Simulation summary

calcite-type ScBO3 [R-3c] (temperature: 300, mass of: Sc, mass: 69.7) was studied in Boltzmann equation in the hybrid HSE06, with Sc's mass set to 69.7, where its mean lattice thermal conductivity at 300 K by the Boltzmann equation in HSE06, with one element's mass changed equals 14.41 W/(m K), its lattice thermal conductivity in its best direction at 300 K by the Boltzmann equation in HSE06, with one element's mass changed equals 14.86 W/(m K), its lattice thermal conductivity in its worst direction at 300 K by the Boltzmann equation in HSE06, with one element's mass changed equals 13.52 W/(m K), its ratio of the best direction's lattice thermal conductivity to the worst's at 300 K by the Boltzmann equation in HSE06, with one element's mass changed equals 1.10, its mean lattice thermal conductivity with one isotope of each element at 300 K by the Boltzmann equation in HSE06, with one element's mass changed equals 14.70 W/(m K) and its mean width of the phonons, as a share of their frequency, at 300 K by the Boltzmann equation in HSE06, with one element's mass changed equals 1.40 %.